Simulation summary

Cs2LuGaO4 (space group Cmc21); r2SCANh; unit cell volume (32 atoms) 693.1 Å³
Ag2GaAlS4 (space group Ama2); DFT-PBE; volume of the unit cell (32 atoms) 712.0 Å³